Computed values

Within SevenNet-0 (machine-learned potential), RbGeSbI<sub>6</sub> (space group #149) is found to have a lowest optical phonon frequency at Γ (imaginary shown as negative) of 20.17 cm^-1.

Within r2SCAN, TiGe (space group #123) is found to have a lowest optical phonon frequency at Γ (imaginary shown as negative) of 146.3 cm^-1.